Simulation summary

Rb3Zr2I7 [#51] by r²SCAN+rVV10 -> net magnetic moment 0.00 μB per formula unit
orthorhombic GeS [Pnma] by HSE06+D3 -> net magnetic moment 0.00 μB per formula unit
CrMoCN [#160] by revPBE (remark: other calculations of this phase find no net moment) -> net magnetic moment 1.23 μB per formula unit
Zn6NiO8 [#225] by r²SCAN+U -> net magnetic moment 0.00 μB per formula unit
K8Ag2MoS8 [#13] by r²SCAN -> net magnetic moment 0.00 μB per formula unit
TbPtC2 [#38] by PBEsol (remark: another spin order may be lower) -> net magnetic moment 5.78 μB per formula unit
Zn2Ge3O8 [#15] by r²SCAN -> net magnetic moment 0.00 μB per formula unit
Mg11CdO12 [#164] by HSE06 -> net magnetic moment 0.00 μB per formula unit
CoNi5 [#123] by mBEEF -> net magnetic moment 5.55 μB per formula unit
Cu6Si [#166] by r²SCAN -> net magnetic moment 0.00 μB per formula unit
SiS2 [#163] by r²SCAN+D4 -> net magnetic moment 0.00 μB per formula unit
DyMg3Ni8 [#160] by r²SCAN (remark: 4f moments left out; the magnetic order is undecided) -> net magnetic moment 0.00 μB per formula unit
Eu3Ni4Ga4 [#217] by PBE+U (remark: other calculations of this phase find no net moment) -> net magnetic moment 21.30 μB per formula unit
Mn3FeB2C2 [#6] by r²SCAN (remark: another spin order may be lower) -> net magnetic moment 11.41 μB per formula unit
Te3Se [C2/m] by r²SCAN+rVV10 -> net magnetic moment 0.00 μB per formula unit
HBO2 [#76] by r²SCAN -> net magnetic moment 0.00 μB per formula unit